Simulation summary

[r2SCAN+rVV10] Sb4S3 in R-3m: volume of the conventional unit cell (hexagonal axes) = 554.8 Å³, number of atoms in the cell = 21
[r2SCAN meta-GGA] tetragonal Nb2TaRu3 in #123: cell volume = 94.86 Å³, number of formula units Z = 1, volume per atom = 15.81 Å³
[r2SCAN meta-GGA] Al7P4Sb3 in R3m: unit cell volume (hexagonal axes, Z = 3) = 1013 Å³
[DFT (PBEsol)] cubic Sr4PoS3 in #221: volume of the conventional unit cell = 239.1 Å³, number of atoms in the cell = 8
[DFT (PBEsol)] orthorhombic LiSr2Ge3 in #58: volume of the conventional unit cell (Z = 4) = 589.4 Å³
[r2SCAN meta-GGA] cubic KBaBiWO6 in #216: cell volume V = 615.0 Å³, number of formula units Z = 4, volume per atom = 15.38 Å³
[r2SCAN meta-GGA] triclinic Zn8(NH2)8ClF7 in #1: unit cell volume (Z = 1) = 494.0 Å³, volume per atom = 12.35 Å³
[DFT (PBEsol)] SiO2 in Fddd: volume of the conventional unit cell (48 atoms) = 673.3 Å³